Calculated properties

r2SCAN gives the (10$\bar{1}$0) surface plane of hexagonal Y$_{2}$O$_{2}$(CN$_{2}$) (P6$_{3}$/mmc) (top layer half a plane of CN$_{2}$, then YO) an outer atoms move out from slab middle (C) of -0.14 Å and an outer atoms move out from slab middle (N) of -0.17 Å.

r2SCAN+rVV10 gives the (101) surface of Ca3AlSb3 (Pnma) (ending in half a plane of Ca2Sb2 over Ca) an outer atoms move out from slab middle (Ca) of 0.01 Å and an outer atoms move out from slab middle (Sb) of -0.05 Å.